DFT results

## cubic TiPdCuSn (F4̄3m, #216)
DFT-r2SCAN results
states at Fermi level with spin-orbit coupling: 0.48 per eV per atom

## AuCu3-type YPd₃
DFT-r2SCAN results
rms displacement along one axis at 0 K (Y): 0.038 Å
rms displacement along one axis at 0 K (Pd): 0.038 Å

## tetragonal LaMg₂Rh₂ (P4/mbm, #127)
DFT-r2SCAN results
interband ε2 (0.5 eV): 20
interband ε2 (0.75 eV): 16
interband ε2 (1 eV): 19
interband ε2 (1.25 eV): 24
interband ε2 (1.5 eV): 24
interband ε2 (2 eV): 22

## tetragonal Y₂Pt₄ZnGa₃ (P4̄m2, #115), -2.4% uniaxial strain along [110]
DFT-r2SCAN results
mean transverse strain: 0.806 %